Calculated properties

rock-salt CaS in Fm-3m, (111) in-plane biaxial strain of -1.6% / PBEsol / lowest zone-centre optic mode frequency (negative when imaginary) 239.3 1/cm / average lattice thermal conductivity at 300 K 31.79 W/mK / κL perpendicular to c at 300 K 31.65 W/mK / lattice thermal conductivity κL along c at 300 K 32.07 W/mK / κl,avg (300 K, no isotope scattering) 34.24 W/mK